Calculated properties

La4Pd4CuAg [Pmma] (2 + 2 superlattice) was studied in r2SCAN, where its formation energy equals -0.7 eV/atom.
GaTlNaI3 [P21/m] was studied in r2SCAN+rVV10, where its formation energy equals -0.8 eV/atom.
Ca(OH)Br [P63mc] was studied in r2SCAN, where its formation energy equals -2.2 eV/atom.
Within rev-vdW-DF2, NbCuTe2 [P63mc] is found to have a formation energy of -0.2 eV/atom.
Within HSE06, Fe2LaSi [R-3m] (remark: doubtful) is found to have a formation energy of -0.2 eV/atom.
Sn2GaAlBa2H2 [P3m1] (2:2 superlattice) was studied in r2SCAN, where its formation energy equals -0.6 eV/atom.
RbSrPuCl6 [P-31c] was studied in r2SCAN+U, where its formation energy equals -2.5 eV/atom.
Al12Cd4BaSe9S12 [Fmm2] was studied in r2SCAN, where its formation energy equals -1.1 eV/atom.
AlAg3BaSi [P-6m2] was studied in PBEsol, where its formation energy equals -0.2 eV/atom.
RuCo3La2Ge4 [P-4m2] was studied in r2SCAN, where its formation energy equals -0.6 eV/atom.
Within r2SCAN, Pt2Sc [I41/amd] is found to have a formation energy of -1.2 eV/atom.
Within r2SCAN, a random alloy of Ge0.25Pt0.75O2 [P42/mnm] (remark: The cell didn't keep the structure that is given, since the atoms of one kind of site moved 0.22 Å together, so its values are those of a distorted form) is found to have a formation energy of -0.9 eV/atom.
Ca5Ge2N6 [C2/c] was studied in r2SCAN, where its formation energy equals -0.9 eV/atom.
Ag2Hg2SiS5 [P-4] was studied in r2SCAN, where its formation energy equals -0.4 eV/atom.
Within r2SCAN+rVV10, AgZn2BO4 [I-42m] is found to have a formation energy of -1.7 eV/atom.
Sn2PbPdBa [I4mm] was studied in r2SCAN, where its formation energy equals -0.6 eV/atom.
Within r2SCAN, Zn2SiO4 [Pmn21] is found to have a formation energy of -2.2 eV/atom. Experimentally, Zn2SiO4 (R-3) has a formation enthalpy of -1636.7 kJ/mol (298 K).
Mg5Ga4Al [P4/mmm] was studied in r2SCAN, where its formation energy equals -0.1 eV/atom.
Within RPA@r2SCAN, AlIrRuTi [F-43m] is found to have a formation energy of -1.0 eV/atom.
Within r2SCAN+rVV10, C11H16Cl3N3OV [P21] is found to have a formation energy of -0.4 eV/atom.
Within r2SCAN, In5Pt2Y [Immm] is found to have a formation energy of -0.6 eV/atom.
SnTl2TeSe [P21/m] was studied in r2SCAN+rVV10, where its formation energy equals -0.4 eV/atom.
Mg4PbS3Se2 [C2/m] was studied in PBEsol, where its formation energy equals -1.2 eV/atom.
α-copper(I) gallium oxide was studied in BLYP, where its formation energy equals -1.4 eV/atom.
antifluorite sodium monoxide was studied in r2SCAN, where its formation energy equals -1.4 eV/atom. Experiment gives it a formation enthalpy of -430.6 kJ/mol, or -1.488 eV/atom (C1 type, 298 K).
CsErMnCl6 [P312] was studied in r2SCAN+U+rVV10, where its formation energy equals -2.2 eV/atom.
Bi2Sn2InTl [Pm] (1:1 superlattice) was studied in PBEsol, where its formation energy equals 0.0 eV/atom.
Ag2La [P6/mmm] was studied in r2SCAN, where its formation energy equals -0.3 eV/atom.
Within r2SCAN, Cs2NiBi2 [Cmcm] (no spin) is found to have a formation energy of -0.2 eV/atom.
Within r2SCAN+rVV10, CsNb3SBr7 [P21/c] is found to have a formation energy of -1.3 eV/atom.
In2LaNaCl6 [R3] was studied in HSE06, where its formation energy equals -1.8 eV/atom.
Within PBEsol, ZrLi3NaSe2S2 [Cmm2] is found to have a formation energy of -1.3 eV/atom.